Task: estimate the r²SCAN result for AgAu5In4Sb4 (P-1, No. 2).
Answer: unit cell volume (Z = 1) 338.0 Å³